Reported measurements

Na (bcc, Im-3m, 2 atoms per cell, near the 23 K bcc-hcp transformation) was studied experimentally, and its volume of the conventional unit cell equals 75.69 Å³.